Sc3Pd7 (C2/m) by DFT (r2SCAN) → ⟨q_Bader⟩(Sc) 1.63 e, ⟨q_Bader⟩(Pd) -0.70 e
PbUHfO6 (P-31c) by DFT (r2SCAN) → ⟨q_Bader⟩(Pb) 1.53 e, ⟨q_Bader⟩(U) 2.96 e, ⟨q_Bader⟩(Hf) 2.67 e, ⟨q_Bader⟩(O) -1.20 e
Eu2RuRh4B4 (Fmmm) by DFT (r2SCAN) → ⟨q_Bader⟩(Eu) 1.41 e, ⟨q_Bader⟩(Ru) -0.43 e, ⟨q_Bader⟩(Rh) -0.44 e, ⟨q_Bader⟩(B) -0.16 e
NpI3Cl (Cmcm) by r2SCAN+rVV10 → ⟨q_Bader⟩(Np) 1.98 e, ⟨q_Bader⟩(I) -0.47 e, ⟨q_Bader⟩(Cl) -0.57 e
RhPd5Pt4 (C2/m) by DFT (r2SCAN) → ⟨q_Bader⟩(Rh) 0.24 e, ⟨q_Bader⟩(Pd) 0.06 e, ⟨q_Bader⟩(Pt) -0.14 e
CsTl2Cu2F7 (I4/mmm) by r2SCAN+U → ⟨q_Bader⟩(Cs) 0.91 e, ⟨q_Bader⟩(Tl) 0.87 e, ⟨q_Bader⟩(Cu) 1.43 e, ⟨q_Bader⟩(F) -0.79 e
Mg2Ga13 (R-3m) by DFT (r2SCAN) → ⟨q_Bader⟩(Mg) 1.57 e, ⟨q_Bader⟩(Ga) -0.24 e
Ta2WMn (Fm-3m) by DFT (r2SCAN) → ⟨q_Bader⟩(Ta) 0.71 e, ⟨q_Bader⟩(W) -1.05 e, ⟨q_Bader⟩(Mn) -0.36 e